Calculated properties

Q: What does r2SCAN meta-GGA give for VGa2Al in I-4m2?
A: The shear modulus is 100 GPa, the Young's modulus is 241 GPa, the Poisson ratio is 0.20, the density is 6.30 g/cm³, the hydrostatic bulk modulus is 132 GPa and the universal anisotropy index is 0.23.

Q: What does r2SCAN+rVV10 give for Mg2Ge5ZnO8 in No. 99 (under 0.5 GPa)?
A: The volume is 13.4 Å³/atom.

Q: What does DFT-LDA give for Zr3VIn2C2 in No. 156 (remark: doubtful: it includes the strain energy of another functional's geometry)?
A: The formation energy is -0.65 eV/atom.

Q: What does PBEsol+DMFT give for a Sb-on-Mo substitution in HfMoO4 in No. 141 (substituted fraction x = 1/4)?
A: The largest lasting moment of a d shell in the paramagnet is 1.881 μB and the largest instantaneous moment of a d shell is 2.213 μB.

Q: What does r2SCAN meta-GGA give for Fe2NiInN in P4/mmm (remark: metallic, and in good metals electrons carry most of the heat)?
A: The bulk over shear modulus is 1.96, the longitudinal sound speed is 5.76 km/s, the transverse sound speed is 3.18 km/s, the mean sound speed is 3.54 km/s, the Debye temperature is 463 K and the minimum lattice thermal conductivity is 1.3 W/(m K).

Q: What does HSE06 hybrid DFT give for amorphous As0.52Te0.48 (remark: a learned potential made the glass)?
A: The calculated gap without tail states is 1.388 eV.

Task: estimate the r2SCAN meta-GGA result for Cu2MoO5 in No. 12.
Answer: density 4.72 g/cm³, energy above competing phases 31 meV/atom and cohesive energy 4.85 eV/atom

Q: What does r2SCAN+U give for InUCl4 in C2/c?
A: The magnetisation is 0.18 T.

Task: estimate the r2SCAN with HSE06 band edges result for a Mg antisite on the vanadium site in AgMgVO4 in No. 62 (remark: further charges may be stable).
Answer: relaxation energy (hole capture at charge -2) 0.54 eV, mean phonon energy (hole capture at charge -2) 46 meV and lower bound on the Huang Rhys factor (hole capture at charge -2) 11.7

Task: estimate the HSE06+D3(BJ) result for Tl4O4ClFI2 in No. 42.
Answer: volume 21.7 Å³/atom

Q: What does r2SCAN+U give for MnTi2O5 in C2/c (at 600 K)?
A: The median free path (heat carriers) is 11 nm, the median speed (heat carriers) is 3.7 km/s and the median lifetime (heat carriers) is 2.4 ps.

Q: What does r2SCAN meta-GGA give for La3Ru4Ge4 in No. 217?
A: The mean Bader basin volume (La) is 22.7 Å³, the mean Bader basin volume (Ru) is 19.3 Å³ and the mean Bader basin volume (Ge) is 20.0 Å³.